Simulation summary

Within r2SCAN+rVV10, the LiAlP₂S₆ homobilayer (remark: this method failed a lab check: work of separation) is found to have an ideal work of separation of 0.215 J/m2.

Within DFT-PBEsol, LaMoN₃ (Pmc2₁) (uniaxial [010] strain of +1.6%) is found to have a minimum optical phonon frequency ω_min at the Γ point (imaginary modes negative) of -75.35 1/cm.

AgAuNiSn (P3m1) was studied in DFT-r2SCAN, where its mean atomic volume equals 17.7 Å³/atom.

CuMg₃₀MnO₃₂ (P4/mmm) was studied in r2SCAN+U, where its n-type DOS effective mass equals 2.1 m₀, its N_C (300 K) equals 7.6e+19 cm⁻³, its separation between the lowest conduction band and the next one of the same spin equals 3.64 eV, its energy offset to the CBM of the other spin channel equals 3.05 eV, its effective mass of a hole (m*_h) equals 36 m₀ and its valence-band density-of-states effective mass equals 6.7 m₀.

Within HSE06+SOC, electron carriers in ScIr₃B₄ (P6₃/m) is found to have a Seebeck coefficient S at T = 900 K and doping concentration 1e+18 cm⁻³ of 30 μV K⁻¹, a Seebeck coefficient S at T = 900 K and doping concentration 1e+19 cm⁻³ of 30 μV K⁻¹, a Seebeck coefficient S at T = 900 K and doping concentration 1e+20 cm⁻³ of 27 μV K⁻¹ and a Seebeck coefficient S at T = 900 K and doping concentration 1e+21 cm⁻³ of -21 μV K⁻¹.

LaCu₂Zn₂ (I4/mmm) was studied in r2SCAN+rVV10, where its mean density of states in a window of roughly ±0.4 eV centred on E_F equals 0.610 states/eV per atom.

Within r2SCAN+rVV10, V₂MoTe₅Se (Cm) is found to have a bulk elastic modulus of 33 GPa.

Within DFT-r2SCAN, Y₁₅ThO₂₄ (R-3) is found to have a shear modulus of 64 GPa and a Young's modulus of 169 GPa.

Within r2SCAN+rVV10, In(101) in contact with TiO₂(001) (brookite type) (remark: this method failed a lab check: a work of adhesion's change between two substrates) is found to have a work of separation W_sep of 0.56 J/m2, a work of adhesion (capped at twice the metal surface energy) of 0.56 J/m2 and a Young–Dupré contact angle of 85 degrees.

Within DFT-r2SCAN, marcasite-type RuAs₂ is found to have an rms vibrational amplitude of ruthenium along a single axis at T = 0 K of 0.030 Å and an rms vibrational amplitude of arsenic along a single axis at T = 0 K of 0.035 Å.

Nb2Co3Si (P63/mmc) was studied in DFT-r2SCAN, where its formation energy from the elements equals -0.35 eV/atom.

Within HSE06+SOC, holes in Sr₈PtSi₂O₁₄ (C2) (remark: The holes are so heavy that they may hop rather than move in bands, which the calculation assumes) is found to have a Seebeck coefficient S at T = 300 K and doping concentration 1e+18 cm⁻³ of 731 μV K⁻¹, a Seebeck coefficient S at T = 300 K and doping concentration 1e+19 cm⁻³ of 532 μV K⁻¹, a Seebeck coefficient S at T = 300 K and doping concentration 1e+20 cm⁻³ of 333 μV K⁻¹ and a Seebeck coefficient S at T = 300 K and doping concentration 1e+21 cm⁻³ of 121 μV K⁻¹.